Simulation summary

Formula & Symmetry & Functional & Shear modulus [GPa] & Young's modulus [GPa] & Poisson ratio & Density [g/cm³] & Hydrostatic bulk modulus [GPa] & Universal anisotropy index \\
\hline
La$_2$NTe & #66 & r2SCAN+rVV10 & 28.0 & 70.3 & 0.25 & 6.14 & 46.9 & 0.49 \\